With r2SCAN, we obtain for the Y-Pd-In compound YPdIn (space group P-62m, hexagonal) a unit-cell volume of 195.8 Å³, a number of formula units Z of 3 and a volume per atom of 21.76 Å³. With MACE-MPA-0 (machine-learned potential), we obtain for Bi2O2Te (space group I4/mmm, tetragonal) a unit-cell volume of 205.7 Å³ and a number of atoms in the cell of 10. Calculations on the Ba-La-Y compound BaLa4Y4 (space group I4/mmm, tetragonal) with r2SCAN yield a unit cell volume of 667.4 Å³, a number of atoms in the cell of 18 and a volume per atom of 37.08 Å³. Calculations on SbTeBr (space group P3m1) with r2SCAN+D3(BJ) yield a volume of the unit cell (3 atoms) of 99.60 Å³. With SCAN, we obtain for K2Ca2SbBi (space group P4mm) a unit cell volume (Z = 1) of 238.0 Å³. Calculations on Sr2GeO4 (space group P21/m, monoclinic) with r2SCAN+D3(BJ)-ATM yield a unit cell volume (14 atoms) of 217.3 Å³ and a volume per atom of 15.52 Å³. With r2SCAN, we obtain for tantalum tungsten molybdenum phosphide (TaW2MoP4) (space group P-6m2, hexagonal) a unit cell volume (Z = 1) of 118.1 Å³. Calculations on the Li-Pd-In compound Li2PdIn (space group F-43m, cubic) with r2SCAN yield a cell volume of 256.8 Å³ and a number of atoms in the cell of 16. Calculations on ordered CdS0.4Se0.4Te0.2 (space group I-4m2, tetragonal) with optB88-vdW yield a unit-cell volume of 586.4 Å³ and a number of atoms in the cell of 20. With PBEsol, we obtain for lead tin niobium oxide (Pb2SnNb3O9) (space group P-3m1, trigonal) a volume of the conventional unit cell (15 atoms) of 196.9 Å³. Calculations on barium palladium phosphide (BaPd3P2) (space group C2/m, monoclinic) with r2SCANh yield a unit cell volume (24 atoms) of 440.2 Å³. Calculations on hafnium vanadium nitride (HfV3N4) (space group P4/mmm, tetragonal) with PBEsol yield a conventional cell volume of 74.93 Å³, a number of atoms in the cell of 8 and a volume per atom of 9.367 Å³.